{"compound": "Sr₄Pt", "space_group": "P2/m", "method": "HISS", "average DOS within approximately ±0.2 eV of the Fermi level [states/eV per atom]": 0.622}
{"compound": "Y₂Rh₂Sn₃", "space_group": "C2/m", "method": "r2SCAN meta-GGA", "modulus of rigidity [GPa]": 46.1, "modulus of elasticity in tension [GPa]": 121, "Poisson coefficient": 0.31, "ρ_calc [g/cc]": 8.11, "bulk modulus of elasticity [GPa]": 107, "universal elastic anisotropy (AU)": 0.64}
{"compound": "chromium(III) nitride (CrN)", "space_group": "P6₃/mmc", "lab value": "CrN (Fm-3m): formation enthalpy = -123.1 kJ/mol (298 K)", "method": "r2SCAN meta-GGA", "E_f [eV/atom]": -0.84}
{"compound": "PrAg₃Sb₂", "space_group": "P3̄m1", "method": "DFT (PBEsol)", "E_f [eV/atom]": -0.38}
{"compound": "BaCu₆Ge₂S₈", "space_group": "Pbcm", "system": "Sb atom occupying a Ge lattice site, 4c site (0.01, 0.25, 0), most favorable growth conditions for this defect", "method": "r²SCAN with HSE06 band edges", "formation energy with the Fermi level at midgap [eV]": 1.13}
{"compound": "Ba₃Au₃P₂", "space_group": "Cmcm", "method": "r²SCAN+rVV10", "real part of the relative permittivity at 633 nm": 12, "dielectric loss factor ε″ at 633 nm wavelength": 13}
{"compound": "Ca₄RhPd₃", "space_group": "P4/mmm", "method": "r2SCAN meta-GGA", "volume-normalized absorption cross section of a small nanosphere in water (400–700 nm) [μm²/μm³]": 38, "volume-normalized absorption cross section of a small nanosphere in water (700–1350 nm) [μm²/μm³]": 4.7}
{"compound": "Zn₂TeSe", "space_group": "R3m", "system": "N atom occupying a Te lattice site", "method": "HSE06 hybrid DFT", "trap level Et − Ev (0/−1) [eV]": 0.06, "trap depth Ec − Et (0/−1) [eV]": 1.48}
{"compound": "SrGa₂O(BO₃)₂", "space_group": "R32", "method": "r2SCAN meta-GGA", "E_f [eV/atom]": -2.53}
{"compound": "C₁₄H₁₄Cl₂CuN₂O₂", "space_group": "P1̄", "method": "r²SCAN+rVV10", "C 2p orbital occupancy per atom": 2.6, "occupied C 2p band center relative to the valence band maximum [eV]": -5.55, "O 2p orbital occupancy per atom": 4.6, "occupied O 2p band center relative to the valence band maximum [eV]": -4.49, "Cl 3p orbital occupancy per atom": 5.7, "occupied Cl 3p band center relative to the valence band maximum [eV]": -1.64}
{"compound": "In₇GaP₈", "space_group": "F4̄3m", "method": "r²SCAN + SOC", "remark": "The undoped crystal's own electrons and holes change the coefficient by 10 μV/K or more up to 10¹⁸ per cm³ at 900 K, and the second set's often at heavier doping and lower temperature too. Those values hang on the gap, and on giving electrons and holes the same relaxation time. r2SCAN usually makes a gap too narrow. HSE06 gives these bands a gap of 1.42 eV", "S_undoped(600 K) [uV/K]": -541, "S_undoped(900 K) [uV/K]": -316}
{"compound": "FrAu₃S₂", "space_group": "P3̄m1", "method": "r²SCAN+rVV10", "average volume per atom [Å3/atom]": 28.5}
{"compound": "ZrSnS₃", "space_group": "Pnma", "system": "(1 0 1) surface plane, outermost layer Sn, subsurface S and S, from the bulk band edges", "method": "r²SCAN+rVV10", "surface electron affinity (EA) [eV]": 4.02}
{"compound": "calcium dihydrogen pyrophosphate (CaH₂P₂O₇)", "space_group": "C2/c", "method": "HSE06 hybrid DFT", "calculated smallest direct gap [eV]": 7.72, "calculated energy gap including spin-orbit interaction [eV]": 7.70}
{"compound": "K2TaNbO6", "space_group": "Imm2", "system": "-1% biaxial strain in the (010) plane", "method": "DFT (PBEsol)", "remark": "doubtful: two programs disagree under PBEsol", "average in-plane stress (tensile positive) [GPa]": -3.187}
{"compound": "CsAg2BrCl2", "space_group": "P21/m", "method": "HSE06 hybrid DFT", "calculated smallest direct gap [eV]": 3.30, "calculated energy gap including spin-orbit interaction [eV]": 3.26}
{"compound": "LaPd₂Al", "space_group": "Pmmn", "system": "constrained to the SrPd₂Al lattice", "method": "r2SCAN meta-GGA", "remark": "doubtful", "average DOS within approximately ±0.2 eV of the Fermi level [states/eV per atom]": 0.569}
{"compound": "Ba₂ScO₃F", "space_group": "I4mm", "system": "K atom occupying a Ba lattice site, on the 2a site, fractional coordinates 0, 0, 0", "method": "r²SCAN with HSE06 band edges", "remark": "further charges may be stable", "emission linewidth at 300 K for electron capture by the 0 charge state [eV]": 0.57}
{"compound": "AgHg₂GaTe₄", "space_group": "I4̄2m", "system": "-1.2% biaxial strain parallel to (001)", "method": "r²SCAN+D3(BJ)-ATM+SOC", "average volume per atom [Å3/atom]": 32.2}
{"compound": "silver antimony disulfide (AgSbS₂)", "space_group": "Fdd2", "lab value": "AgSbS2 (phase not stated): formation enthalpy = -103 kJ/mol (298 K, EMF)", "method": "r2SCAN meta-GGA", "E_f [eV/atom]": -0.23}
{"compound": "YBiO₂S", "space_group": "P2₁/m", "method": "r2SCAN meta-GGA", "Vzz(S) [×10²¹ V/m²]": -2.10, "EFG asymmetry (S)": 0.30, "S quadrupolar coupling constant CQ (absolute value) [MHz]": 3.52, "highest pure quadrupole resonance frequency of sulfur [MHz]": 1.79}
{"compound": "Na2Se2", "space_group": "P63/mmc", "method": "r²SCAN+rVV10 shifted to the HSE06 gap", "calculated absorption onset energy minus bandgap [eV]": 0.02, "E_onset (direct absorption, α = 10/μm) [eV]": 2.96, "optical absorption coefficient for vertical transitions at a wavelength of 589 nm [per μm]": 4.1, "maximum theoretical PV efficiency for a 0.5-micrometer-thick absorber (direct absorption only) [%]": 31.6}
{"compound": "Hf", "space_group": "P6/mmm", "lab value": "Hf (P63/mmc): electron–phonon coupling constant = 0.34 (empirical, from tunnelling, Tc and specific heat); Hf (hexagonal, P63/mmc): superconducting temperature = 0.13 K", "method": "r2SCAN meta-GGA", "electron–phonon mass-enhancement parameter λ": 0.37, "Σλ_ν/λ for the three lowest phonon branches (ν = 1–3) [%]": 39, "superconducting critical temperature Tc [K]": 0.12, "Tc^aniso [K]": 0.14, "McMillan Tc [K]": 0.13, "Tc (Allen-Dynes) [K]": 0.14}
{"compound": "ZrIn₃", "space_group": "I4/mmm", "system": "neutral H interstitial, 36-atom simulation cell", "method": "v2-sregTM", "average DOS within approximately ±0.4 eV of the Fermi level [states/eV per atom]": 0.346}
{"compound": "CuSnBr₃", "space_group": "C2/m", "method": "r²SCAN+rVV10", "density of states effective mass for electrons [m_e]": 1.2, "effective density of states in the conduction band at 300 K [cm⁻³]": 3.5e+19, "energy of the next conduction band above the lowest one [eV]": 0.59, "valence-band hole effective mass [m_e]": 6.5, "effective hole mass for density of states calculations [m_e]": 8.9, "valence-band effective DOS at 300 K [cm⁻³]": 6.6e+20}
{"compound": "DyNiZn", "space_group": "P6̄2m", "method": "r²SCAN with the coupling to phonons", "Sommerfeld constant from r2SCAN with any spin-orbit coupling correction included [mJ/(mol K²)]": 8.57}
{"compound": "Pt12In3Sn", "space_group": "P4/mmm", "method": "r2SCAN meta-GGA", "ħω_p (intraband, unscreened) [eV]": 3.64, "lowest principal unscreened plasma frequency [eV]": 3.26, "ħω of the lowest plasmon [eV]": 22.56, "solar absorptance of an opaque sample [%]": 39, "VLT (10 nm film) [%]": 12, "width of the hyperbolic frequency range [eV]": 0.00}
{"compound": "MgGa5", "space_group": "P6/mmm", "method": "r²SCAN+rVV10", "total magnetic moment per atom [μ_B/atom]": 0.00}
{"compound": "SrCu₃Ge₂", "space_group": "C2/m", "system": "(1 0 0) surface plane, 7.1 Å thick film", "method": "HSE06 hybrid DFT", "remark": "doubtful", "average DOS within approximately ±0.2 eV of the Fermi level [states/eV per atom]": 0.346}
{"compound": "CdHg₂Zn₂Se₅", "space_group": "R3m", "system": "biaxially strained by +3.6% in the (0001) plane, cell otherwise fixed", "method": "Stillinger-Weber (force field)", "minimum optical phonon frequency ω_min at the Γ point (imaginary modes negative) [1/cm]": 30.23}
{"compound": "Y2AuZn4Al3", "space_group": "P-4m2", "method": "r2SCAN meta-GGA", "yttrium 4d density of states at the Fermi energy per eV per yttrium atom": 0.78, "gold 5d density of states at the Fermi energy per eV per gold atom": 0.092, "zinc 3d density of states at the Fermi energy per eV per zinc atom": 0.012, "aluminum 3p density of states at the Fermi energy per eV per aluminum atom": 0.34}
{"compound": "SrBiF7", "space_group": "P21/m", "method": "r2SCAN meta-GGA", "bulk modulus B [GPa]": 52}